Compound; Symmetry; Method; Remark; Result
CuAu-ordered GaAlN2; P-4m2; PET-MAD-S 1.6 (machine-learned potential); -; "unit cell volume 43.62 Å³; number of formula units Z 1"
Pt; -; DFT (PBE); -; volume of the unit cell (4 atoms) 62.48 Å³
IrRu; Pm-3m; DFT (PBEsol); -; "unit cell volume 28.36 Å³; number of atoms in the cell 2"
As₂GaIn₅P₄; #1; DFT (PBEsol); -; cell volume V (12 atoms) 303.4 Å³
α-Ti; P63/mmc; DFT (PBEsol); -; unit cell volume (2 atoms) 33.44 Å³
SrAu2GeS2Se2; C2; r2SCAN meta-GGA; doubtful: it relaxed to a cell whose proportions differ from the given one's by over 8%; volume of the conventional unit cell (Z = 2) 424.6 Å³
senarmontite (O₃Sb₂); -; rev-vdW-DF2; -; unit cell volume (Z = 16) 1368 Å³
hexagonal Bi₂Ge₂Te₅; -; DFT-LDA; -; "cell volume V 262.1 Å³; number of atoms in the cell 9"
ordered Sn₀.₂Ge₀.₈Se₀.₂Te₀.₈; #160; PET-OMAD-S (machine-learned potential); -; "unit cell volume (hexagonal axes) 785.8 Å³; number of atoms in the cell 30; volume per atom 26.19 Å³"
AlHNiO₃; #36; r2SCAN+U; -; "cell volume (24 atoms) 201.8 Å³; volume per atom 8.410 Å³"
Ba₂InOsO₆ (barium indium osmium oxide); #225; HSE06 hybrid DFT; -; "cell volume 554.0 Å³; number of atoms in the cell 40; volume per atom 13.85 Å³"
Na₃NbO₄ (sodium niobium oxide); #186; r2SCAN meta-GGA; -; "unit cell volume 251.0 Å³; number of atoms in the cell 16"
TaAlPt₃ intermetallic; #63; OFR2; -; "volume of the unit cell 311.3 Å³; number of atoms in the cell 20"
3C-IrO₃Sr; -; PET-OMat-S (machine-learned potential); -; "volume of the conventional unit cell 253.4 Å³; number of formula units Z 4; volume per atom 12.67 Å³"
CsBeVO₄ (cesium beryllium vanadium oxide); #173; r2SCAN+rVV10; -; conventional cell volume (Z = 2) 221.8 Å³
LaPt₂PdSi₂ (lanthanum platinum palladium silicide); #164; r2SCAN meta-GGA; -; "cell volume V 108.5 Å³; number of atoms in the cell 6"
TiCrAs₂ (titanium chromium arsenide); #26; PET-OMat-S (machine-learned potential); -; cell volume (Z = 2) 135.2 Å³
Cd₂SSe; #122; r2SCAN+rVV10; -; "unit cell volume 426.4 Å³; number of formula units Z 4"
TlBiF₄ (thallium bismuth fluoride); #26; optB86b-vdW; -; "conventional cell volume 202.1 Å³; number of atoms in the cell 12"
IrAlCu2; P4mm; r2SCAN meta-GGA; -; "cell volume V 50.54 Å³; number of atoms in the cell 4; volume per atom 12.63 Å³"
K₂NaNbSe₄ (potassium sodium niobium selenide); #121; HISS; -; "unit cell volume (Z = 2) 484.0 Å³; volume per atom 30.25 Å³"
BaRu₂P₂ (barium ruthenium phosphide); #69; MS-B86bl; -; "conventional cell volume 399.2 Å³; number of formula units Z 4"
Li₁₂Al₃Si₄ (lithium aluminum silicide); #220; DFT (PBEsol); -; "unit cell volume 1133 Å³; number of atoms in the cell 76; volume per atom 14.91 Å³"
C₄CuN₆; #136; rev-vdW-DF2; -; "conventional cell volume 335.2 Å³; number of atoms in the cell 22; volume per atom 15.24 Å³"
Hf4FeN2; Cmcm; r2SCAN meta-GGA; -; "conventional cell volume 404.9 Å³; number of atoms in the cell 28"
KInI3; R3; HSE06 hybrid DFT; -; "unit cell volume (hexagonal axes) 1374 Å³; number of atoms in the cell 30"
Lu₂MgHfO₆ (lutetium magnesium hafnium oxide); #14; r2SCANh; -; "volume of the unit cell (Z = 2) 234.6 Å³; volume per atom 11.73 Å³"
BC₃Ti₄; #221; r2SCAN meta-GGA; -; "unit-cell volume 83.52 Å³; number of atoms in the cell 8; volume per atom 10.44 Å³"
Gd2MnNiO6; P21/c; PBE+U; -; "volume of the unit cell 229.4 Å³; number of formula units Z 2"
K₂LiScBr₆ (potassium lithium scandium bromide); #87; BEEF-vdW; -; unit cell volume (20 atoms) 621.8 Å³
NbRhNi4; F-43m; HISS; -; "cell volume 281.3 Å³; number of atoms in the cell 24"
Sc₂Te (scandium telluride); #186; MACE-MPA-0 (machine-learned potential); -; cell volume (6 atoms) 157.6 Å³